* diamond cubic Si [Fd-3m], In on Si's site next to Zn on Si's site: r2SCAN E(0/-1) - E$_{VBM}$ 0.17 eV
* NaZnP [No. 129], Na self-interstitial: HSE06 E(+1/0) - E$_{VBM}$ 1.75 eV, E$_{CBM}$ - E(+1/0) 0.02 eV
* monoclinic SrAl$_{2}$O$_{4}$, Li-for-Sr substitution, site 2a at 0.2 0 0.03: r2SCAN with HSE06 band edges (remark: further charges may be stable) E(0/-1) - E$_{VBM}$ 1.68 eV, E$_{CBM}$ - E(0/-1) 4.28 eV
* beta-HgS [F-43m], Pr on Hg's site: r2SCAN+rVV10 with HSE06 band edges (remark: 4f levels left out) E(+1/0) - E$_{VBM}$ 0.39 eV, E$_{CBM}$ - E(+1/0) 0.00 eV
* non-crystalline Si-N-O (40 at.% N and 20 at.% O, balance Si), Ag interstitial defect, mean over sites: r2SCAN (remark: the same calculation in HSE06 failed its lab check in oxides; a learned potential made the glass) E(+2/+1) - E$_{VBM}$ -0.61 eV, E(+1/0) - E$_{VBM}$ 2.32 eV, E(0/-1) - E$_{VBM}$ 2.39 eV, E(+1/-1) - E$_{VBM}$ 2.35 eV
* YBiSe3 [P21/m], interstitial Se: r2SCAN+rVV10 with HSE06 band edges (remark: further charges may be stable) E(+4/+2) - E$_{VBM}$ 0.25 eV, E$_{CBM}$ - E(+4/+2) 1.67 eV, E(+2/0) - E$_{VBM}$ 0.40 eV, E$_{CBM}$ - E(+2/0) 1.52 eV, E(0/-2) - E$_{VBM}$ 1.40 eV, E$_{CBM}$ - E(0/-2) 0.52 eV
* Ga4SnSb2Se [I-42m], Mn on Ga's site: r2SCAN+rVV10 with HSE06 band edges (remark: further charges may be stable) E(0/-1) - E$_{VBM}$ 0.10 eV, E$_{CBM}$ - E(0/-1) 0.57 eV
* Bi2P4O13 [C2/c], Mg on Bi's site: HSE06 (remark: further charges may be stable) E(0/-1) - E$_{VBM}$ 0.64 eV, E$_{CBM}$ - E(0/-1) 5.70 eV
* GaAl$_{2}$P$_{3}$ [No. 9], P self-interstitial: HSE06 (remark: further charges may be stable) E(+1/-1) - E$_{VBM}$ 1.25 eV, E$_{CBM}$ - E(+1/-1) 1.04 eV
* MgZnSe2 [I-42d], Li on Zn's site: r2SCAN+rVV10 with HSE06 band edges (remark: further charges may be stable) E(0/-1) - E$_{VBM}$ 0.61 eV, E$_{CBM}$ - E(0/-1) 2.45 eV
* amorphous In2O3, Ca on In's site, mean over sites: r2SCAN (remark: the same calculation in HSE06 failed its lab check; a learned potential made the glass) E(0/-1) - E$_{VBM}$ 0.23 eV
* BiSb$_{3}$Te$_{6}$ [No. 166], Te on the Sb site: r2SCAN+rVV10 with HSE06 band edges (remark: further charges may be stable) E(+1/-1) - E$_{VBM}$ 0.37 eV, E$_{CBM}$ - E(+1/-1) 0.15 eV
* AgMg$_{2}$GaS$_{4}$ [No. 121], Ag vacancy: DD-RSH-CAM (remark: further charges may be stable) E(+1/-1) - E$_{VBM}$ 0.87 eV, E$_{CBM}$ - E(+1/-1) 3.24 eV
* wurtz-stannite Li$_{2}$CdSiS$_{4}$, F-for-S substitution, site 4b at 0.22 0.83 0.88: HSE06 E(+1/-1) - E$_{VBM}$ 2.76 eV, E$_{CBM}$ - E(+1/-1) 1.10 eV
* Lu2WO6 [P212121], interstitial O: HSE06 E(+2/+1) - E$_{VBM}$ 1.45 eV, E$_{CBM}$ - E(+2/+1) 3.52 eV, E(+1/0) - E$_{VBM}$ 1.52 eV, E$_{CBM}$ - E(+1/0) 3.45 eV, E(0/-2) - E$_{VBM}$ 2.75 eV, E$_{CBM}$ - E(0/-2) 2.21 eV
* alpha-HfW$_{2}$O$_{8}$, vanadium-for-Hf substitution: r2SCAN with HSE06 band edges E(0/-1) - E$_{VBM}$ 3.15 eV, E$_{CBM}$ - E(0/-1) 2.29 eV, E(-1/-2) - E$_{VBM}$ 4.55 eV
* Ag$_{2}$Ta$_{4}$O$_{11}$ [No. 167], Ni-for-Ta substitution, site 6b at 0 0 0: r2SCAN with HSE06 band edges E(+1/0) - E$_{VBM}$ 0.79 eV, E$_{CBM}$ - E(+1/0) 3.34 eV, E(0/-1) - E$_{VBM}$ 0.93 eV, E$_{CBM}$ - E(0/-1) 3.20 eV, E(-1/-2) - E$_{VBM}$ 1.44 eV, E$_{CBM}$ - E(-1/-2) 2.69 eV
* LaAsO4 [I41/a], As vacancy: HSE06 E(-2/-5) - E$_{VBM}$ 3.42 eV, E$_{CBM}$ - E(-2/-5) 2.86 eV
* HgCd$_{2}$S$_{3}$ [No. 9], La-for-Hg substitution: HSE06 (remark: further charges may be stable) E(+1/0) - E$_{VBM}$ 1.51 eV, E$_{CBM}$ - E(+1/0) 0.01 eV
* Sr2ZnBiP [P21/m], O on Bi's site: HSE06 E(+1/-1) - E$_{VBM}$ 0.29 eV, E$_{CBM}$ - E(+1/-1) 0.55 eV, E(-1/-2) - E$_{VBM}$ 0.62 eV, E$_{CBM}$ - E(-1/-2) 0.22 eV
* YCuTe2 [P3m1], Cu on Y's site: r2SCAN+rVV10 with HSE06 band edges (remark: further charges may be stable) E(0/-1) - E$_{VBM}$ 0.02 eV, E$_{CBM}$ - E(0/-1) 1.10 eV, E(-1/-2) - E$_{VBM}$ 0.08 eV, E$_{CBM}$ - E(-1/-2) 1.04 eV
* Zn3O(SO4)2 [P21/m], In on Zn's site, site 2a at 0 0 0: r2SCAN with HSE06 band edges E(+1/-1) - E$_{VBM}$ 4.33 eV, E$_{CBM}$ - E(+1/-1) 1.29 eV
* MgZnO2 [P3m1], Al on Mg's site: HSE06 E(+1/0) - E$_{VBM}$ 3.46 eV, E$_{CBM}$ - E(+1/0) 0.08 eV
* fergusonite LuNbO4 [C2/c], Cl on O's site, site 8f at 0.17 0.29 0.66: HSE06 (remark: further charges may be stable) E(+1/0) - E$_{VBM}$ 3.90 eV, E$_{CBM}$ - E(+1/0) 1.32 eV, E(0/-1) - E$_{VBM}$ 3.96 eV, E$_{CBM}$ - E(0/-1) 1.27 eV
* Al4(P2S6)3 [C2], Cl on S's site, site 4c at 0.08 0.02 0.76: DD-RSH-CAM E(+1/-1) - E$_{VBM}$ 2.09 eV, E$_{CBM}$ - E(+1/-1) 1.61 eV
* Sr$_{2}$Bi$_{2}$O$_{2}$Se$_{3}$ [No. 12], Ni-for-Bi substitution: r2SCAN with HSE06 band edges (remark: further charges may be stable) E(-1/-2) - E$_{VBM}$ 1.33 eV, E$_{CBM}$ - E(-1/-2) 0.36 eV
* natrotantite (Na$_{2}$Ta$_{4}$O$_{11}$), Ta on the Na site: r2SCAN with HSE06 band edges (remark: further charges may be stable) E(+4/+3) - E$_{VBM}$ 4.01 eV, E$_{CBM}$ - E(+4/+3) 1.00 eV, E(+3/+2) - E$_{VBM}$ 4.62 eV, E$_{CBM}$ - E(+3/+2) 0.39 eV
* Cu2ZnSiS4 [Pmn21], F on S's site, site 2a at 0 0.36 0.87: HSE06 E(+1/-1) - E$_{VBM}$ 1.84 eV, E$_{CBM}$ - E(+1/-1) 0.83 eV
* RbBSe3 [P21/c], Br on Se's site, site 4e at 0.04 0.69 0.86: HSE06 (remark: further charges may be stable) E(+1/-1) - E$_{VBM}$ 1.21 eV, E$_{CBM}$ - E(+1/-1) 1.29 eV
* ordered Mg$_{0.25}$Hg$_{0.75}$Te [No. 215], Li-for-Mg substitution: HSE06 E(+1/0) - E$_{VBM}$ 0.00 eV, E$_{CBM}$ - E(+1/0) 0.76 eV, E(0/-1) - E$_{VBM}$ 0.03 eV, E$_{CBM}$ - E(0/-1) 0.74 eV
* Cd$_{2}$ZnTe$_{2}$Se [No. 36], H interstitial defect: r2SCAN+rVV10 with HSE06 band edges E(+1/-1) - E$_{VBM}$ 1.03 eV, E$_{CBM}$ - E(+1/-1) 0.72 eV
* ThCl$_{4}$ [No. 141], Nb-for-Th substitution: HSE06 E(+1/0) - E$_{VBM}$ 1.89 eV, E$_{CBM}$ - E(+1/0) 3.42 eV, E(0/-1) - E$_{VBM}$ 2.82 eV, E$_{CBM}$ - E(0/-1) 2.50 eV, E(-1/-2) - E$_{VBM}$ 4.15 eV, E$_{CBM}$ - E(-1/-2) 1.16 eV